Ag4Al3 (space group Cm)
functional: r2SCAN
reflectivity at 450 nm: 72 %
reflectivity at 550 nm: 74 %
reflectivity at 633 nm: 77 %
reflectivity at 650 nm: 77 %

Cs2KTe3 (space group Cmcm)
functional: r²SCAN+rVV10
reflectivity at 450 nm: 15 %
reflectivity at 550 nm: 33 %
reflectivity at 633 nm: 38 %
reflectivity at 650 nm: 39 %

AuAs₂Te (space group P2/m, #10)
functional: r2SCAN
reflectivity at 450 nm: 75 %
reflectivity at 550 nm: 76 %
reflectivity at 633 nm: 79 %
reflectivity at 650 nm: 79 %

CaLa2Au6 (space group P6/mmm)
functional: r2SCAN
reflectivity at 450 nm: 39 %
reflectivity at 550 nm: 50 %
reflectivity at 633 nm: 58 %
reflectivity at 650 nm: 59 %